{"formula": "BaCO3", "sg": "Fm-3m, #225", "xc": "HSE06", "magnetic moment per formula unit [μB]": 0.00}
{"formula": "Rb3LiU3Se8", "sg": "R-3m, #166", "xc": "r2SCAN+rVV10", "magnetic moment per formula unit [μB]": 6.0}
{"formula": "CoCuAl2", "sg": "P4/mmm", "xc": "LDA", "magnetic moment per formula unit [μB]": 0.08}
{"formula": "HfTiCu", "sg": "Cmcm, #63", "xc": "PBE", "magnetic moment per formula unit [μB]": 0.00}
{"formula": "YCd2", "sg": "I4/mmm, #139", "xc": "r2SCAN", "magnetic moment per formula unit [μB]": 0.27}
{"formula": "AgGaSn2Bi4", "sg": "R3m, #160", "xc": "r2SCAN+rVV10", "magnetic moment per formula unit [μB]": 0.00}
{"formula": "TiWCo2Si4", "sg": "P2/m, #10", "xc": "r2SCAN", "remark": "another spin order may be lower", "magnetic moment per formula unit [μB]": 1.07}
{"formula": "HfTiFe2", "sg": "P4/mmm, #123", "xc": "PBEsol", "magnetic moment per formula unit [μB]": 0.00}
{"formula": "Ti9Re7Ni2", "sg": "Cmmm, #65", "xc": "r2SCAN", "magnetic moment per formula unit [μB]": 0.00}
{"formula": "cubic perovskite BaNbO3", "xc": "HSE06", "magnetic moment per formula unit [μB]": 0.33}
{"formula": "Rb3LiSn4", "sg": "P2_1, #4", "xc": "r2SCAN", "magnetic moment per formula unit [μB]": 0.00}
{"formula": "Pa2CrSi2", "sg": "Cmmm, #65", "xc": "r2SCAN", "magnetic moment per formula unit [μB]": 0.00}
{"formula": "TlAg8Mg16Ga7S32", "sg": "P-42m, #111", "xc": "r2SCANh", "magnetic moment per formula unit [μB]": 0.00}
{"formula": "GdAgO2", "sg": "R-3m", "xc": "r2SCAN", "remark": "other calculations of this phase find no net moment", "magnetic moment per formula unit [μB]": 7.0}
{"formula": "MgBe3Te4", "sg": "P-43m, #215", "xc": "r2SCAN", "magnetic moment per formula unit [μB]": 0.00}
{"formula": "Fe3Sn6Ge", "sg": "C2/m, #12", "xc": "r2SCAN", "magnetic moment per formula unit [μB]": 2.24}
{"formula": "MnPtAgGe", "sg": "F-43m, #216", "xc": "PBEsol", "remark": "another spin order may be lower", "magnetic moment per formula unit [μB]": 4.09}
{"formula": "B2 ErZn", "sg": "Pm-3m", "xc": "r2SCAN", "remark": "another spin order may be lower", "magnetic moment per formula unit [μB]": 2.88}
{"formula": "Rb2Te9", "sg": "C2", "xc": "r2SCAN+rVV10", "magnetic moment per formula unit [μB]": 0.00}
{"formula": "α-Cu3V2O8", "sg": "P-1", "xc": "r2SCAN+U", "magnetic moment per formula unit [μB]": 0.00}
{"formula": "Zr2FeIr", "sg": "P4/mmm, #123", "xc": "r2SCAN", "remark": "other calculations of this phase find no net moment", "magnetic moment per formula unit [μB]": 1.24}
{"formula": "Ba2ScVO6", "sg": "Fm-3m, #225", "xc": "r2SCAN+rVV10", "magnetic moment per formula unit [μB]": 0.00}
{"formula": "YCuSn", "sg": "P63mc", "xc": "r2SCAN", "magnetic moment per formula unit [μB]": 0.00}
{"formula": "SbNOF6", "sg": "P1", "xc": "r2SCAN+rVV10", "magnetic moment per formula unit [μB]": 0.00}
{"formula": "CrNi3", "sg": "I4/mmm, #139", "xc": "r2SCAN", "remark": "not the ground state", "magnetic moment per formula unit [μB]": 1.70}
{"formula": "SrNiAs2", "sg": "Cmcm, #63", "xc": "r2SCAN", "magnetic moment per formula unit [μB]": 0.00}
{"formula": "CHONS", "sg": "P-1, #2", "xc": "r2SCAN+D4", "magnetic moment per formula unit [μB]": 0.00}
{"formula": "Cs2Be17FeHf18Te18", "sg": "C2, #5", "xc": "r2SCAN+rVV10", "remark": "the magnetic order is undecided", "magnetic moment per formula unit [μB]": 0.00}
{"formula": "HfPdFeGa", "sg": "I-4m2, #119", "xc": "r2SCAN", "magnetic moment per formula unit [μB]": 0.00}
{"formula": "BeBCN3", "sg": "P1, #1", "xc": "rev-vdW-DF2", "magnetic moment per formula unit [μB]": 0.00}
{"formula": "RbNi2O3", "sg": "P-1, #2", "xc": "r2SCAN", "remark": "another spin order may be lower", "magnetic moment per formula unit [μB]": 0.86}
{"formula": "HfSnO3", "sg": "R-3", "xc": "r2SCAN", "magnetic moment per formula unit [μB]": 0.00}